Crystal; Space group; System; Functional; Remark; Result
Sc₂Se₂S; No. 12; Se monovacancy; r2SCAN with HSE06 band edges; further charges may be stable; "charge-state transition level (2+/+) referenced to the VBM 1.48 eV; charge-state transition level (2+/+) under the CBM 0.05 eV; charge-state transition level (+/0) referenced to the VBM 1.52 eV; charge-state transition level (+/0) under the CBM 0.01 eV"
Li₅La₅Si₄N₁₂; No. 117; Li monovacancy, site 8i at 0.12 0.29 0.14; DD-RSH-CAM; further charges may be stable; "charge-state transition level (0/-) referenced to the VBM 0.85 eV; charge-state transition level (0/-) under the CBM 3.14 eV"
1T-zirconium disulfide; -; Zr monovacancy; DFT-HSE06; further charges may be stable; "charge-state transition level (2+/0) referenced to the VBM 0.20 eV; charge-state transition level (2+/0) under the CBM 1.47 eV; charge-state transition level (0/2-) referenced to the VBM 1.20 eV; charge-state transition level (0/2-) under the CBM 0.47 eV"
MgZn₃O₄; No. 31; substitutional Li impurity at the Mg site; r2SCAN with HSE06 band edges; further charges may be stable; "charge-state transition level (0/-) referenced to the VBM 0.83 eV; charge-state transition level (0/-) under the CBM 2.37 eV"
NaLiB₂N₂H₁₀; No. 2; substitutional O impurity at the N site, site 2i at 0.49 0.22 0.12; r2SCAN with HSE06 band edges; -; "charge-state transition level (+/-) referenced to the VBM 2.85 eV; charge-state transition level (+/-) under the CBM 2.71 eV"
MgCd2Se2S; Cmc21; N on Se's site; DFT-HSE06; further charges may be stable; "charge-state transition level (0/-) referenced to the VBM 0.51 eV; charge-state transition level (0/-) under the CBM 1.95 eV"
wurtzite AlN; P63mc; Ca on Al's site next to Si on Al's site; DFT-HSE06; -; "charge-state transition level (2+/+) referenced to the VBM 0.04 eV; charge-state transition level (2+/+) under the CBM 5.56 eV; charge-state transition level (+/0) referenced to the VBM 0.68 eV; charge-state transition level (+/0) under the CBM 4.91 eV"
stannite copper zinc silicon sulfide; No. 121; Si monovacancy; DFT-HSE06; -; "charge-state transition level (3-/4-) referenced to the VBM 2.19 eV; charge-state transition level (3-/4-) under the CBM 0.35 eV"
La₂GeI₂; No. 166; substitutional O impurity at the I site; DFT-HSE06; -; "charge-state transition level (0/-) referenced to the VBM 0.05 eV; charge-state transition level (0/-) under the CBM 0.65 eV"
tricalcium aluminate (Ca₃Al₂O₆); No. 139; substitutional Mg impurity at the Al site; r2SCAN with HSE06 band edges; further charges may be stable; "charge-state transition level (0/-) referenced to the VBM 0.60 eV; charge-state transition level (0/-) under the CBM 3.61 eV"
cubic gallium arsenide; -; complex formed by a substitutional Te impurity at the As site and a substitutional Sn impurity at the Ga site; DFT-r2SCAN; -; charge-state transition level (2+/0) referenced to the VBM 0.93 eV
Y3TaO7; C2221; Ta on Y's site, site 8c at 0.23 0.27 0.26; r2SCAN with HSE06 band edges; further charges may be stable; "charge-state transition level (2+/0) referenced to the VBM 3.87 eV; charge-state transition level (2+/0) under the CBM 1.28 eV; charge-state transition level (0/3-) referenced to the VBM 4.35 eV; charge-state transition level (0/3-) under the CBM 0.80 eV; charge-state transition level (3-/4-) referenced to the VBM 4.43 eV; charge-state transition level (3-/4-) under the CBM 0.72 eV"
Cd4ZnSe5; R3m; Se on Zn's site; DD-RSH-CAM; -; "charge-state transition level (2+/+) referenced to the VBM 0.24 eV; charge-state transition level (2+/+) under the CBM 1.84 eV; charge-state transition level (+/0) referenced to the VBM 0.61 eV; charge-state transition level (+/0) under the CBM 1.47 eV; charge-state transition level (0/-) referenced to the VBM 2.03 eV; charge-state transition level (0/-) under the CBM 0.05 eV"
LaCuHf2N4; Cmcm; N vacancy, site 4c at 0 0.44 0.25; r2SCAN with HSE06 band edges; further charges may be stable; "charge-state transition level (+/0) referenced to the VBM 1.00 eV; charge-state transition level (+/0) under the CBM 0.00 eV"
InGa₃N₄; No. 8; N antisite on the In site; r2SCAN with HSE06 band edges; -; "charge-state transition level (+/0) referenced to the VBM 1.74 eV; charge-state transition level (+/0) under the CBM 0.44 eV"
CuBeGaSe₃; No. 8; substitutional Al impurity at the Be site; DD-RSH-CAM; further charges may be stable; "charge-state transition level (+/-) referenced to the VBM 2.31 eV; charge-state transition level (+/-) under the CBM 0.03 eV"
Li8Ta2O9; P-1; Ta on Li's site, site 2i at 0.29 0.63 0.05; DFT-HSE06; further charges may be stable; "charge-state transition level (-/2-) referenced to the VBM 5.41 eV; charge-state transition level (-/2-) under the CBM 0.15 eV"
magnesium telluromolybdate (MgMoTeO₆); No. 18; substitutional Tm impurity at the Te site; r2SCAN+rVV10 with HSE06 band edges; 4f levels left out; "charge-state transition level (0/-) referenced to the VBM 1.64 eV; charge-state transition level (0/-) under the CBM 2.55 eV"
Ga₄AlSb₅; No. 160; Sb antisite on the Ga site, site 3a at 0 0 0; r2SCAN+rVV10 with HSE06 band edges; further charges may be stable; "charge-state transition level (2+/+) referenced to the VBM 0.22 eV; charge-state transition level (2+/+) under the CBM 0.74 eV; charge-state transition level (+/0) referenced to the VBM 0.82 eV; charge-state transition level (+/0) under the CBM 0.14 eV"
RbCu₂VS₄; No. 40; substitutional Dy impurity at the Cu site, site 4b at 0.25 0.4 0.25; r2SCAN with HSE06 band edges; "further charges may be stable; 4f levels left out"; "charge-state transition level (2+/+) referenced to the VBM 0.58 eV; charge-state transition level (2+/+) under the CBM 1.57 eV"
2H-molybdenum disulfide; -; complex formed by the H interstitial and a substitutional O impurity at the S site; DFT-r2SCAN; -; charge-state transition level (+/0) referenced to the VBM 0.82 eV
In₈As₇P; No. 216; substitutional Fe impurity at the In site, site 16e at 0.62 0.62 0.62; DFT-HSE06; -; "charge-state transition level (0/-) referenced to the VBM 0.30 eV; charge-state transition level (0/-) under the CBM 0.23 eV"
α-quartz silica; -; complex formed by the Li interstitial and a substitutional S impurity at the O site; DFT-HSE06; "S_O–Li_i(+1) is lower with its parts further apart; the host may rearrange around S_O–Li_i(-1)"; "charge-state transition level (+/-) referenced to the VBM 6.15 eV; charge-state transition level (+/-) under the CBM 1.64 eV"
Ag2InAlTe4; I-4; In vacancy; r2SCAN+rVV10 with HSE06 band edges; -; "charge-state transition level (2-/3-) referenced to the VBM 0.84 eV; charge-state transition level (2-/3-) under the CBM 0.68 eV"